Compound  Symmetry  Theory  Result
yttrium ruthenium gallium germanide Y₂RuGa₄Ge₂  #139  r²SCAN  conventional cell volume (Z = 2) 349.0 Å³
Cu2InGaO4  P-3m1  MACE-MPA-0 (machine-learned potential)  cell volume V 103.6 Å³; number of formula units Z 1; volume per atom 12.95 Å³
calcium titanium zirconium oxide Ca₂TiZrO₆  #123  r²SCAN  conventional cell volume 127.0 Å³; number of formula units Z 1
RbAg₂PS₄  #121  r²SCAN+rVV10  conventional cell volume 364.2 Å³; number of formula units Z 2; volume per atom 22.76 Å³
Hg₂SiTe₄  #121  PET-MAD-S 1.6 (machine-learned potential)  cell volume V 487.0 Å³; number of atoms in the cell 14; volume per atom 34.79 Å³
alpha-cristobalite AlPO₄  -  r²SCAN  unit cell volume (24 atoms) 353.0 Å³
BaV2O6  C2/m  CHGNet 0.3.0 (machine-learned potential)  unit cell volume 341.3 Å³; number of atoms in the cell 18; volume per atom 18.96 Å³
intermetallic Zr₃Fe₂Cu  #123  EAM (force field)  conventional cell volume 94.94 Å³; number of atoms in the cell 6; volume per atom 15.82 Å³
intermetallic CoCuIn  #107  r²SCAN  cell volume V 82.95 Å³; number of formula units Z 2
Heusler UNi₂Sn  -  rSCAN  unit cell volume (Z = 4) 264.7 Å³
barium carbide BaC₆  #194  r²SCAN  unit cell volume 171.1 Å³; number of formula units Z 2
intermetallic Pt₃Pd₂Cu  #164  GGA-PBEsol  volume of the conventional unit cell (Z = 1) 85.84 Å³
NbMo2Fe9  R-3m  r²SCAN  unit cell volume (hexagonal axes) 469.8 Å³; number of formula units Z 3
barium strontium rhodium germanide BaSrRhGe  #160  PET-MAD-S 1.6 (machine-learned potential)  unit cell volume (hexagonal axes, 12 atoms) 412.2 Å³
AuICl2  C2221  rev-vdW-DF2  conventional cell volume 475.2 Å³; number of atoms in the cell 16
Ge3Si  R-3m  SevenNet-0 (machine-learned potential)  volume of the conventional unit cell (hexagonal axes) 545.7 Å³; number of atoms in the cell 24; volume per atom 22.74 Å³
cadmium tin zinc telluride CdSnZn₂Te₄  #12  DFT-LDA  unit cell volume 402.1 Å³; number of atoms in the cell 16; volume per atom 25.13 Å³
intermetallic AgRu₂  #194  r²SCAN  conventional cell volume (Z = 2) 89.19 Å³
δ-WN  #187  DFT-LDA  volume of the unit cell (2 atoms) 19.95 Å³
cesium silver lead chloride Cs₂AgPbCl₆  #225  vdW-DF3-opt1  conventional cell volume (40 atoms) 1190 Å³
zinc-blende MnTe  -  TM  cell volume 248.3 Å³; number of atoms in the cell 8; volume per atom 31.03 Å³
α-BiNbO₄  -  HSE06+D3  cell volume V 323.5 Å³; number of formula units Z 4
zirconium oxide Zr₄O  #221  TM  volume of the unit cell 93.50 Å³; number of formula units Z 1
wurtzite GaAs  -  DFT-LDA  cell volume V (4 atoms) 88.78 Å³; volume per atom 22.19 Å³